{"formula": "rhombohedral Al₇GaO₁₂", "sg": "#148", "case": "nitrogen substitutional on oxygen (N_O), 18f site at (0.0, 0.16, 0.25)", "xc": "r2SCAN with HSE06 band edges", "charge-state transition level (3+/2+) referenced to the VBM [eV]": 0.76, "charge-state transition level (3+/2+) under the CBM [eV]": 6.64, "charge-state transition level (2+/+) referenced to the VBM [eV]": 1.26, "charge-state transition level (2+/+) under the CBM [eV]": 6.14, "charge-state transition level (+/0) referenced to the VBM [eV]": 1.27, "charge-state transition level (+/0) under the CBM [eV]": 6.13}
{"formula": "orthorhombic CuNa₂H₃", "sg": "#64", "case": "samarium substitutional on sodium (Sm_Na), 8f site at (0, 0.05, 0.15)", "xc": "r2SCAN with HSE06 band edges", "remark": "4f levels left out", "charge-state transition level (2+/+) referenced to the VBM [eV]": 1.79, "charge-state transition level (2+/+) under the CBM [eV]": 1.86, "charge-state transition level (+/0) referenced to the VBM [eV]": 2.58, "charge-state transition level (+/0) under the CBM [eV]": 1.07, "charge-state transition level (0/−) referenced to the VBM [eV]": 3.17, "charge-state transition level (0/−) under the CBM [eV]": 0.48}